DFT results

## LaMgGa4 [P6/mmm, hexagonal]
r2SCAN results
elastic constant (C11): 106 GPa
elastic constant (C12): 71.0 GPa
elastic constant (C13): 34.3 GPa
elastic constant (C33): 125 GPa
elastic constant (C44): 57.4 GPa

## SrYMg2Au4 [R-3m, rhombohedral]
r2SCAN results
elastic constant (C11): 111 GPa
elastic constant (C12): 57.5 GPa
elastic constant (C13): 43.9 GPa
elastic constant (C33): 65.1 GPa
elastic constant (C44): 27.2 GPa
elastic constant (C14): -4.4 GPa

## Sc3SbTe2 [Immm, orthorhombic]
r2SCAN+rVV10 results
elastic constant (C11): 114 GPa
elastic constant (C12): 23.4 GPa
elastic constant (C13): 65.9 GPa
elastic constant (C22): 172 GPa
elastic constant (C23): 24.5 GPa
elastic constant (C33): 111 GPa

## Pt2CuGa3 [R-3c, rhombohedral]
r2SCAN results
elastic constant (C11): 143 GPa
elastic constant (C12): 141 GPa
elastic constant (C13): 94.9 GPa
elastic constant (C33): 288 GPa
elastic constant (C44): 58.4 GPa
elastic constant (C14): -1.0 GPa

## Ca2Pd3Bi2 [C2/m, monoclinic]
r2SCAN results
elastic constant (C11): 82.5 GPa
elastic constant (C12): 65.0 GPa
elastic constant (C13): 46.4 GPa
elastic constant (C22): 94.0 GPa
elastic constant (C23): 57.9 GPa
elastic constant (C33): 124 GPa

## WCrP2 [Pmc2_1, orthorhombic]
r2SCAN results
elastic constant (C44): 169 GPa
elastic constant (C55): 164 GPa
elastic constant (C66): 105 GPa

## BaHf4N6 [Cmcm]
r2SCAN results
elastic constant (C11): 423 GPa
elastic constant (C12): 83.6 GPa
elastic constant (C13): 106 GPa
elastic constant (C22): 381 GPa
elastic constant (C23): 129 GPa
elastic constant (C33): 299 GPa

## CuZnGaSe3 [Cm, monoclinic]
r2SCAN results
elastic constant (C46): -8.9 GPa

## FePd2Pt [P4/mmm, tetragonal]
r2SCAN results
elastic constant (C11): 267 GPa
elastic constant (C12): 180 GPa
elastic constant (C13): 172 GPa
elastic constant (C33): 272 GPa
elastic constant (C44): 102 GPa
elastic constant (C66): 102 GPa

## Ti2Ge3Si [C2221]
r2SCAN results
elastic constant (C44): 70.4 GPa
elastic constant (C55): 95.3 GPa
elastic constant (C66): 98.9 GPa

## RbV(HPO3)2 [Cmc2_1, orthorhombic]
r2SCAN+U results
elastic constant (C11): 176 GPa
elastic constant (C12): 57.7 GPa
elastic constant (C13): 22.5 GPa
elastic constant (C22): 162 GPa
elastic constant (C23): 23.0 GPa
elastic constant (C33): 39.8 GPa

## LiCa3Si2N5 [C2/c, monoclinic]
r2SCAN results
elastic constant (C44): 44.0 GPa
elastic constant (C55): 61.9 GPa
elastic constant (C66): 89.7 GPa
elastic constant (C15): -17.3 GPa
elastic constant (C25): 13.3 GPa
elastic constant (C35): -18.2 GPa

## Gd4Hf3O12 [P-1]
r2SCAN results
elastic constant (C45): -0.6 GPa
elastic constant (C46): 4.3 GPa
elastic constant (C56): 7.7 GPa

## Zr2Ir2BiSb [Pm, monoclinic]
r2SCAN results
elastic constant (C44): 70.0 GPa
elastic constant (C55): 69.2 GPa
elastic constant (C66): 69.2 GPa
elastic constant (C15): -0.1 GPa
elastic constant (C25): 1.0 GPa
elastic constant (C35): -0.3 GPa

## C9H6F3NOS [P21]
r2SCAN+rVV10 results
elastic constant (C11): 13.1 GPa
elastic constant (C12): 10.8 GPa
elastic constant (C13): 7.6 GPa
elastic constant (C22): 17.0 GPa
elastic constant (C23): 6.5 GPa
elastic constant (C33): 24.3 GPa

## Mg6Pt5Zn [P2/m]
r2SCAN results
elastic constant (C44): 62.0 GPa
elastic constant (C55): 26.2 GPa
elastic constant (C66): 69.5 GPa
elastic constant (C15): -18.3 GPa
elastic constant (C25): 14.5 GPa
elastic constant (C35): -1.1 GPa

## Sr4YTe5 [I4/m]
r2SCAN+rVV10 results
elastic constant (C11): 93.8 GPa
elastic constant (C12): 21.5 GPa
elastic constant (C13): 10.3 GPa
elastic constant (C33): 105 GPa
elastic constant (C44): 16.6 GPa
elastic constant (C66): 28.0 GPa

## CsGaUO2(PO4)2 [P-1, triclinic]
r2SCAN results
elastic constant (C24): 4.7 GPa
elastic constant (C25): -2.2 GPa
elastic constant (C26): -5.5 GPa
elastic constant (C34): -7.6 GPa
elastic constant (C35): -22.2 GPa
elastic constant (C36): -2.3 GPa

## Ni8In [I4/mmm, tetragonal]
r2SCAN results
elastic constant (C11): 323 GPa
elastic constant (C12): 96.1 GPa
elastic constant (C13): 157 GPa
elastic constant (C33): 266 GPa
elastic constant (C44): 119 GPa
elastic constant (C66): 49.7 GPa

## LaNi3CuAl [P2/m, monoclinic]
r2SCAN results
elastic constant (C46): 14.3 GPa

## LaTi11O20 [P-1, triclinic]
r2SCAN+U results
elastic constant (C45): -2.3 GPa
elastic constant (C46): -0.4 GPa
elastic constant (C56): -2.3 GPa

## Mn3CoSi4 [R3]
r2SCAN results
elastic constant (C15): -4.8 GPa

## KGdW [C2/c, monoclinic]
r2SCAN results
elastic constant (C46): -15.2 GPa

## C12H13BrO2 [C2, monoclinic]
r2SCAN+rVV10 results
elastic constant (C44): 4.5 GPa
elastic constant (C55): 6.9 GPa
elastic constant (C66): 4.9 GPa
elastic constant (C15): -0.2 GPa
elastic constant (C25): -0.7 GPa
elastic constant (C35): -3.1 GPa